formula	symmetry	functional	remark	total magnetic moment per formula unit [μB]
tetragonal praseodymium oxyiodide (PrOI)	P4/nmm	GGA-PBE	4f moments left out	0.00
tetragonal Pd2Co3Fe5	P4/mmm	DFT-LDA	another spin order may be lower	18.71